Computed values

Within PBE, orthorhombic plumbic oxide (space group Pnma) is found to have a calculated density of 9.92 g/cc, an energy relative to competing phases of 129 meV per atom, a cohesive energy of 3.73 eV atom⁻¹ and a DOS(EF) of 0.03 per eV per atom. In experiments on PbO2 (P42/mnm), the density is 9.4 g/cm³ (298 K). In experiments on PbO2 (rutile, P42/mnm), the cohesive energy is 232.3 kcal/mol, or 3.358 eV per atom.

Within PBE, tetragonal intermetallic TaNiAl2 (space group I-4m2) (+3% [110] uniaxial strain) is found to have a near-Fermi-level density of states (DOS, window half-width ≈ 0.2 eV) of 0.787 states/eV per atom, an average vF of 3.087 10⁵ m/s, an E_strain of 9.070 meV per atom and a stress along the uniaxial loading direction (positive for tension) of 6.233 GPa.

orthorhombic LaCaNS (space group Pnma) was studied in r2SCAN+rVV10, where its E_form equals -1.97 eV atom⁻¹.

orthorhombic cesium lutetium bismuth fluoride CsLuBiF7 (space group Cmcm) was studied in HSE06, where its calculated minimum direct band gap equals 6.78 eV, its calculated band gap in the presence of spin-orbit coupling equals 5.58 eV, its calculated density equals 5.82 g/cc and its energy relative to competing phases equals 4 meV per atom.

Within r2SCAN+rVV10, orthorhombic thallium copper tantalum selenide Tl2CuTaSe4 (space group Fddd) is found to have a magnetic moment of 0.00 μB/atom.

Within PBE, cubic potassium lithium bromide K3LiBr4 (space group Pm-3m) is found to have an electron effective mass of 0.43 mₑ.

Within PBEsol, from the optical spectrum, Mg2TiNiH4 (space group P4/mmm) (wavelength: 1064, thickness: 10) is found to have an ωp,intra of 3.46 eV.

Within r2SCAN+D4, CdI2-type titanium(IV) telluride is found to have a layer exfoliation energy of 17.7 meV/Å^2.

Ca in Al27Ga9N36 was studied in VASP (PBE+U), where its defect level position above Ev equals 1.048 eV, its hole capture barrier height equals 0.134 eV, its base-10 logarithm of the hole capture coefficient equals -7.52 cm³/s and its temperature of the DLTS peak equals 512 K.

anatase titanium(IV) oxide (under an applied pressure of 2.5 GPa) was studied in PBEsol, where its relative change in volume ΔV/V0 equals -1.360 %.

trigonal cesium sodium tantalum oxide CsNa2TaO4 (space group P3_121) (temperature: 300) was studied in r2SCAN, where its largest eigenvalue of κ_lat (r2SCAN, phonon BTE, T = 300 K) equals 1.62 W/mK, its isotropic average of the lattice thermal conductivity tensor at 300 K without isotopic disorder (phonon Boltzmann equation, r2SCAN meta-GGA) equals 1.62 W/mK, its proportion of heat-carrying phonon scattering due to four-phonon interactions in an r2SCAN BTE calculation at 300 K equals 9 % and its phonon mean free path at 50% cumulative lattice thermal conductivity at 300 K (BTE, r2SCAN) equals 23.0 nm.

Within vdW-DF-cx, tetragonal Ca2SrSe2S (space group I4mm) is found to have a calculated minimum direct band gap of 2.25 eV.

Within PBEsol, wolfram (+2% equibiaxial strain in (111), other strain components zero) is found to have a mean distance to the closest neighbouring atom of 2.732 Å, a distance from tungsten to the closest atom in its first coordination shell of 2.732 Å and a largest W–ligand distance in the first coordination shell of 2.780 Å.

Within r2SCAN, ZnSiO3 (space group R-3c) is found to have a hole conductivity effective mass (directional harmonic mean) of 1.702 mₑ.

orthorhombic cesium indium phosphide CsInP2 (space group C222_1) was studied in HSE06, where its calculated minimum direct band gap equals 2.58 eV.

Within r2SCAN, with polar phonons by Feynman's polaron, trigonal mercury zinc fluoride HgZnF3 (space group P-31m) is found to have a phonon-renormalised electron mass (Fröhlich polaron) of 0.810 mₑ.

rhombohedral cadmium hafnium fluoride CdHfF6 (space group R-3) was studied in r2SCAN+U, where its calculated density equals 4.99 g/cc and its energy relative to competing phases equals 22 meV per atom.

tetragonal intermetallic Pt2AuGa (space group P4/mmm) was studied in r2SCAN, where its calculated density equals 17.62 g/cc, its energy relative to competing phases equals 46 meV per atom, its cohesive energy equals 4.79 eV atom⁻¹ and its DOS(EF) equals 0.23 per eV per atom.

Within HSEsol, the (001) surface of β-TaNO (space group P21/c) (10.1 Å film) is found to have an E_vac − E_VBM of 7.73 eV.

rhombohedral lithium lead fluoride Li3PbF6 (space group R3) was studied in rev-vdW-DF2, where its V/N equals 11.3 Å³ per atom.

KNaFeO(PO4) (space group Pbcn) was studied in r2SCAN, where its calculated density equals 3.27 g/cc, its energy relative to competing phases equals 23 meV per atom and its cohesive energy equals 4.89 eV atom⁻¹.

trigonal lanthanum platinum oxide La2PtO2 (space group P-3m1) (temperature: 300) was studied in Boltzmann equation in PET-MAD (on a structure that the potential relaxed and DFT didn't), where its average phonon thermal conductivity at 300 K from Boltzmann transport with an ML potential equals 4.90 W/mK, its phonon thermal conductivity in the direction of highest conductivity at 300 K from Boltzmann transport calculations with an ML potential equals 5.00 W/mK, its MLIP-BTE phonon thermal conductivity at 300 K, minimised over all directions equals 4.80 W/mK, its κL anisotropy (max/min) at 300 K from the phonon BTE with an ML potential equals 1.06, its mean lattice contribution to the thermal conductivity at 300 K with all elements monoisotopic (Boltzmann equation, machine-learnt potential) equals 5.00 W/mK and its mean relative phonon linewidth at 300 K (BTE, machine-learning potential) equals 1.9 %.

Within r2SCAN, Lu2IrIn8 (space group P4/mmm) (no spin) is found to have a compression modulus of 75 GPa.

the Sr impurity in a 4 nm Al1Ga16In19N36 layer was studied in VASP (PBE+U), where its defect level position above Ev equals 0.7795 eV, its log₁₀ of the SRH-limited carrier lifetime equals -9.03 s and its internal quantum efficiency η_int at J = 1000 A·cm⁻² equals 8.26 %.

trigonal potassium scandium double molybdate (space group P-3m1) was studied in r2SCAN, where its clamped-ion dielectric permittivity ε(∞) equals 3.13, its lowest optical phonon frequency equals 52 cm-1, its frequency of the highest optical mode at the Γ point (LO–TO splitting included) equals 986 cm-1, its refractive index for light polarised along the slowest principal axis equals 1.79 and its largest principal value of Z*(Sc) equals 5.61 e.

Within HSE06, orthorhombic BeSm2B2O7 (space group P2_12_12_1) is found to have a calculated density of 6.16 g/cc and an energy relative to competing phases of 70 meV per atom.

wolframite-type nickel(II) molybdate was studied in r2SCAN, where its calculated density equals 5.76 g/cc, its energy relative to competing phases equals -71 meV per atom and its cohesive energy equals 5.43 eV atom⁻¹.

Within VASP (PBE+U), a 250 nm Ga18In18N36 layer (doping level 1E17/cm³) containing Ca impurities is found to have a defect level position above Ev of 0.5029 eV, an open-circuit voltage of 1.31 V and a power conversion efficiency (PCE) of 11.2 %.

Within LDA, tetragonal rubidium indium telluride RbInTe2 (space group I4/mcm) is found to have a calculated energy gap of 0.94 eV.

NbVF6 (space group P312) was studied in r2SCAN+U, where its maximum local magnetic moment equals 2.21 μ_B and its μ_0M_s equals 0.44 T.

trigonal AlCaSiH (space group P3m1) ((0001)-plane biaxial strain: -2%) was studied in PBEsol, where its compression modulus equals 64 GPa.

Within vdW-DF-cx, tetragonal intermetallic Ti2TaRu3 (space group P4/mmm) is found to have a V/N of 14.6 Å³ per atom.